Computed values

## VO2 in P42/m, bands: r2scan, kelvin: 600
r2SCAN+DMFT on the frontier bands at 600 K, paramagnetic results
frontier-band DMFT gap in the paramagnetic phase: 1.3 eV
frontier-band DMFT long-time local moment: 1 μB
expt.: VO2 (P21/c): band gap = 0.6 eV